Computed values

Within r²SCAN, tetragonal AuNi₂Sc₅ in I4/mcm, no. 140 is found to have an absolute value of the spin moment μS at the Sc site (SOC included) of 0.08 Bohr magnetons and a spin contribution to the total magnetic moment with SOC of 0.87 μB per formula unit.
Within r2SCAN+rVV10, CdIn3AsSe4 in R3m is found to have a shear modulus of elasticity of 14 GPa and a Young's modulus E of 37 GPa.
trigonal BeNi₂Si₂ in P3̄m1, no. 164 was studied in r²SCAN, where its cell volume per atom equals 11 Å3/atom.
triclinic C₁₀H₈O₂ in P1̄, no. 2 was studied in r2SCAN+rVV10, where its electron density-of-states effective mass equals 7.2 m₀, its conduction band effective density of states Nc at 300 K equals 4.9e+20 cm^-3, its energy offset of the second conduction band from the first equals 0.07 eV, its hole eff. mass equals 12 m₀, its hole density-of-states effective mass equals 16 m₀ and its 300 K effective density of valence-band states NV equals 1.6e+21 cm^-3.
Mo6AlSi in P4/mmm was studied in BLYP, where its density of states within about 0.2 eV of the Fermi energy equals 0.876 states/eV per atom.
Within HSE06 + SOC, rhombohedral InRh₃Se₂Sn in R3̄m, no. 166 is found to have a σaa/τ at zero doping and T = 300 K of 58 ×10¹⁸ per Ω m s, a σaa/τ at zero doping and T = 600 K of 61 ×10¹⁸ per Ω m s, a σaa/τ at zero doping and T = 900 K of 67 ×10¹⁸ per Ω m s, an intrinsic c-axis conductivity per unit relaxation time (σc/τ) at T = 300 K of 49 ×10¹⁸ per Ω m s, an intrinsic c-axis conductivity per unit relaxation time (σc/τ) at T = 600 K of 52 ×10¹⁸ per Ω m s and an intrinsic c-axis conductivity per unit relaxation time (σc/τ) at T = 900 K of 58 ×10¹⁸ per Ω m s.
tetragonal Cu₄Pd₈Sr in I4/mmm, no. 139 was studied in r²SCAN, where its Im ε_inter at ħω = 3 eV equals 13 and its Im ε_inter at ħω = 5 eV equals 5.4.
triclinic C₁₃H₁₄ClN₅ in P1̄, no. 2 was studied in r2SCAN+rVV10, where its hole effective mass at 4° from the b axis equals 2.7 m₀, its hole effective mass at 16 degrees from the direction perpendicular to the bc plane equals 11 m₀ and its hole effective mass at 10 degrees from the direction perpendicular to the ab plane equals 47 m₀.
tetragonal Ag₄La₃Y in P4/mmm, no. 123 was studied in r²SCAN, where its EFG tensor eigenvalue Vzz for Y equals 3.20 ×10²¹ V/m² and its ηQ(Y) equals 0.00.
Within HSE06, interstitial H in monoclinic BaIn₂O₄ in P2₁/c, no. 14 is found to have a (1+/0) charge transition level above the VBM of 2.78 eV and a (1+/0) charge transition level below the CBM of 0.00 eV.
Within r2SCAN with HSE06 band edges, O vacancy in ZrO2 in Pca21 (site 4a at 0.13 0.43 0.36) (remark: further charges may be stable) is found to have an unpaired electron number in the q = +2 state of 0.00, an unpaired electron number in the q = +1 state of 1, an unpaired electron number in the q = 0 state of 0.00, an unpaired electron number in the q = -1 state of 1 and an unpaired electron number in the q = -2 state of 0.00.
cubic GaNbNi in F4̄3m, no. 216 was studied in r²SCAN, where its vibrational free energy at 50 K equals 38 meV atom⁻¹, its vibrational free energy at 100 K equals 36 meV atom⁻¹, its vibrational free energy at 200 K equals 23 meV atom⁻¹, its vibrational free energy at 298 K equals -1 meV atom⁻¹, its vibrational free energy at 600 K equals -116 meV atom⁻¹ and its vibrational free energy at 1000 K equals -326 meV atom⁻¹.
Within HSE06, tetragonal B₂Fe₅SiTi₂ in P4/mbm, no. 127 is found to have a maximum absolute local magnetic moment on Fe (atomic-sphere integration) of 2.10 Bohr magnetons.
Within HSE06, orthorhombic In₂O₅Pb in Pnma, no. 62 is found to have a calculated band gap of 1.2 eV.
Within r²SCAN, NiRh2Zn4 in I4/mmm is found to have an average Bader volume of Ni of 13.0 Å³, an average Bader volume of Rh of 17.6 Å³ and an average Bader volume of Zn of 12.7 Å³.
Ca2Sb in I4/mmm was studied in r2SCAN+rVV10 shifted to the HSE06 gap, where its index of refraction at 589 nm for light polarized perpendicular to the c-axis equals 3.39 and its refractive index nc at 589 nm equals 2.25.
half-Heusler IrSnTa was studied in PET-OMat-S (machine-learned potential), where its Voigt–Reuss–Hill shear modulus equals 68.60 GPa, its Young's modulus E in the Hill approximation equals 183.5 GPa, its elastic modulus C11 equals 280.0 GPa, its elastic modulus C12 equals 141.8 GPa, its elastic modulus C44 equals 68.28 GPa and its Poisson's ratio (Hill) equals 0.337.
Ti3Pt3Ge2Si in Imm2 was studied in r²SCAN (remark: doubtful), where its conduction-band effective mass equals 0.57 m₀.
Within r2SCAN+rVV10 shifted to the HSE06 gap, Sr8P5Cl in I-4 is found to have a refractive index extrapolated to infinite wavelength of 2.62, an optical permittivity ε_opt of 6.86, a RI at 589 nm of 3.05, a long-wavelength Δn of 0.050, a birefringence value (Δn) at λ = 589 nm of 0.135 and a direct-transition absorption onset at α = 1 × 10⁴ cm⁻¹ of 2.29 eV.
Within r2SCAN shifted to the HSE06 gap, YBi15O24 in Pm is found to have a refractive index n at 9° from [100] (λ = 589 nm) of 2.44, a refractive index along the b axis at 589 nm of 2.47 and a n (λ = 589 nm, E nearly ⊥ ab) of 2.47.
monoclinic AlGaIn₂Mg₂O₈ in Cm, no. 8 was studied in r²SCAN, where its conduction-band effective mass equals 0.28 m₀.
Within r²SCAN, the neutral La vacancy in tetragonal Al₃CuLa in I4mm, no. 107 (La-rich) is found to have a ΔEf of 4.6 eV.
GdSeF in P4/nmm (on the lattice of GdSF) was studied in HSE06, where its largest local magnetic moment (spin contribution) equals 6.977 Bohr magnetons.
NiPtCuSn in F-43m was studied in r²SCAN, where its occupation n_5s per Sn atom equals 1.4, its Sn 5s-band center vs. EF (occupied states) equals -8.91 eV, its occupation n_5p per Sn atom equals 3.0 and its Sn 5p-band center vs. EF (occupied states) equals -4.64 eV.